When the cubic SrS (100)/1:2 ordered perovskite Ba3MgNb2O9 (01-11) interface is calculated with r²SCAN+rVV10, the work of interfacial separation is 1.82 J m-2, the shortest interatomic distance across the interface is 2.49 angstrom and the dipole potential step across the interface is -0.03 eV. We ran r²SCAN+rVV10 on Ce(001) on YF3(010) (β-YF3 structure) (remark: this method failed a lab check: a work of adhesion's change between two substrates) and found that its work of separation (WoS) is 0.600 J m-2, its work of adhesion (capped at twice the metal surface energy) is 0.602 J m-2 and its wetting angle θ is 126 °. We ran r²SCAN+rVV10 on the tetragonal ThOTe (001)/orthorhombic Ba5Sb4 (100) interface and found that its work of interfacial separation is 0.483 J m-2, its shortest interatomic distance across the interface is 2.72 angstrom and its dipole potential step across the interface is 0.523 eV. When I4/mmm MoSi2(001) on R-3c InF3(10-11) is calculated with r²SCAN+rVV10 (remark: this method failed a lab check: work of separation), the work of interfacial separation is 1.88 J m-2. We ran r²SCAN+rVV10 on the half-Heusler YPtSb (110)/cubic KCl (100) interface and found that its work of interfacial separation is 0.563 J m-2, its shortest interatomic distance across the interface is 2.81 angstrom and its dipole potential step across the interface is 1.44 eV. We ran r²SCAN+rVV10 on the layered LiNbO2 (0001)/columbite MgNb2O6 (100) interface and found that its work of interfacial separation is 2.68 J m-2, its shortest interatomic distance across the interface is 1.97 angstrom and its dipole potential step across the interface is -0.75 eV. When P41212 Ti5Si4(001) on I4/mmm Ba2ZrS4(001) is calculated with r²SCAN+rVV10 (remark: this method failed a lab check: work of separation), the work of interfacial separation is 1.50 J m-2. When R3m MoS2(0001) on I-42d CuInS2(101) is calculated with r²SCAN+rVV10, the work of interfacial separation is 0.257 J m-2, the shortest interatomic distance across the interface is 2.30 angstrom and the dipole potential step across the interface is -0.211 eV. We ran r²SCAN+rVV10 on P4/nmm BaZrN2(001) on F-43m GaAs(110), fit 2 and found that its work of interfacial separation is 0.413 J m-2, its shortest interatomic distance across the interface is 3.39 angstrom and its dipole potential step across the interface is -1.89 eV. We ran r²SCAN+rVV10 on the cubic YSe (100)/cubic TiN (100) interface, lattice match 2 and found that its work of interfacial separation is 1.31 J m-2, its shortest interatomic distance across the interface is 2.41 angstrom and its contact potential difference Φ(YSe) − Φ(TiN) is -0.266 eV. When the tetragonal BaTe2 (101)/tetragonal BiOF (001) interface is calculated with r²SCAN+rVV10, the work of interfacial separation is 0.496 J m-2, the shortest interatomic distance across the interface is 2.54 angstrom and the dipole potential step across the interface is -0.0839 eV. When the monoclinic MoO2 (10-1)/antifluorite Li2O (111) interface, lattice match 2 is calculated with r²SCAN+rVV10 (remark: this method failed a lab check: work of separation), the work of interfacial separation is 0.529 J m-2. We ran r²SCAN+rVV10 on the monoclinic ZrTe3 (001)/hexagonal NiSb (10-11) interface and found that its work of interfacial separation is 1.43 J m-2, its shortest interatomic distance across the interface is 2.44 angstrom and its contact potential difference Φ(ZrTe3) − Φ(NiSb) is 0.362 eV. We ran r²SCAN+rVV10 on the CsCl-type LiTl (110)/tetragonal ZnSnAs2 (110) interface (remark: this method failed a lab check: work of separation) and found that its work of interfacial separation is 1.10 J m-2. When I4/mmm Ca4Bi2O(001) on I-4 ZnAl2Se4(100) is calculated with r²SCAN+rVV10, the work of interfacial separation is 0.314 J m-2, the shortest interatomic distance across the interface is 2.94 angstrom and the dipole potential step across the interface is -0.170 eV. When the cubic BaO (100)/orthorhombic LaScO3 (001) interface is calculated with r²SCAN+rVV10, the work of interfacial separation is 0.758 J m-2, the shortest interatomic distance across the interface is 2.36 angstrom and the dipole potential step across the interface is -1.54 eV. When the rhombohedral KHoS2 (10-14)/monoclinic Ta2O5 (100) interface is calculated with r²SCAN+rVV10, the work of interfacial separation is 0.70 J m-2, the shortest interatomic distance across the interface is 2.34 angstrom and the dipole potential step across the interface is -0.82 eV. When the tetragonal SnO (001)/cubic PbS (100) interface is calculated with r²SCAN+rVV10, the work of interfacial separation is 0.32 J m-2, the shortest interatomic distance across the interface is 3.54 angstrom and the dipole potential step across the interface is -0.09 eV. We ran r²SCAN+rVV10 on the orthorhombic SrNbO3 (101)/fcc Pt (100) interface, lattice match 2 and found that its work of interfacial separation is 3.78 J m-2, its shortest interatomic distance across the interface is 2.59 angstrom and its contact potential difference Φ(SrNbO3) − Φ(Pt) is -3.81 eV. When the CaFe2O4-type SrY2O4 (100)/trigonal BiPO4 (0001) interface is calculated with r²SCAN+rVV10, the work of interfacial separation is 1.73 J m-2, the shortest interatomic distance across the interface is 2.11 angstrom and the dipole potential step across the interface is -2.95 eV. When the cubic ThN (100)/chalcopyrite AgAlTe2 (110) interface is calculated with r²SCAN+rVV10 (remark: this method failed a lab check: work of separation), the work of interfacial separation is 1.23 J m-2. When the mullite-type Bi2Al4O9 (010)/orthorhombic Sn2S3 (101) interface is calculated with r²SCAN+rVV10, the work of interfacial separation is 0.10 J m-2, the shortest interatomic distance across the interface is 2.09 angstrom and the dipole potential step across the interface is -1.50 eV. We ran r²SCAN+rVV10 on P-3m1 Ag2F(10-10) on P42/nmc ZrO2(001) (remark: this method failed a lab check: work of separation) and found that its work of interfacial separation is 1.53 J m-2. When R3m InGaZnO4(11-20) on C2/c MgGeO3(110) is calculated with r²SCAN+rVV10, the work of interfacial separation is 1.11 J m-2, the shortest interatomic distance across the interface is 1.90 angstrom and the dipole potential step across the interface is -0.18 eV. When the monoclinic Ta2O5 (100)/tetragonal CuBSe2 (103) interface is calculated with r²SCAN+rVV10, the work of interfacial separation is 0.563 J m-2, the shortest interatomic distance across the interface is 1.94 angstrom and the dipole potential step across the interface is -0.0313 eV. We ran r²SCAN+rVV10 on Li(110) on VB(111) (CrB structure) and found that its work of separation (WoS) is 2.26 J m-2, its work of adhesion (capped at twice the metal surface energy) is 1.10 J m-2, its wetting angle θ is 0 ° and its interfacial distance is 1.83 angstrom. When the trigonal PtSe2 (0001)/rhombohedral LiCoO2 (0001) interface is calculated with r²SCAN+rVV10 (remark: this method failed a lab check: work of separation), the work of interfacial separation is 0.544 J m-2. We ran r²SCAN+rVV10 on I41md NbAs(103) on P21/m HfTe3(001) and found that its work of interfacial separation is 0.59 J m-2, its shortest interatomic distance across the interface is 2.80 angstrom and its contact potential difference Φ(NbAs) − Φ(HfTe3) is -0.20 eV. When the trigonal Ti3O (10-10)/monoclinic La2Si2O7 (001) interface is calculated with r²SCAN+rVV10 (remark: this method failed a lab check: work of separation), the work of interfacial separation is 1.55 J m-2. When Ru (0001) on α-MoB-structured WB (110) is calculated with r²SCAN+rVV10 (remark: this method failed its lab check), the work of separation (WoS) is 4.53 J m-2, the work of adhesion (capped at twice the metal surface energy) is 4.53 J m-2 and the wetting angle θ is 67 °. We ran r²SCAN+rVV10 on La(001) on VB(111) (CrB structure) and found that its work of separation (WoS) is 2.97 J m-2, its work of adhesion (capped at twice the metal surface energy) is 1.68 J m-2, its wetting angle θ is 0 ° and its interfacial distance is 2.15 angstrom. We ran r²SCAN+rVV10 on the rutile IrO2 (100)/orthorhombic CaZrO3 (100) interface (remark: this method failed a lab check: work of separation) and found that its work of interfacial separation is 2.64 J m-2.